First-principles data

When orthorhombic Pb3HfNb2O9 [Cmmm, orthorhombic] is calculated with DFT (PBEsol), the unit-cell volume (30 atoms) is 402.4 Å³.

When tetragonal ordered Sr0.5Ca0.5O [P4/mmm, tetragonal] is calculated with PET-OMat-S (machine-learned potential), the unit-cell volume is 64.03 Å³, the number of atoms in the cell is 4 and the volume per atom is 16.01 Å³.

We ran r2SCAN meta-GGA on monoclinic Cu2ZnSiSe3S [Cm, monoclinic] and found that its unit-cell volume is 324.2 Å³ and its number of atoms in the cell is 16.

When GaAl3As4 [Pmm2] is calculated with DFT (PBEsol), the unit-cell volume is 176.1 Å³ and the number of atoms in the cell is 8.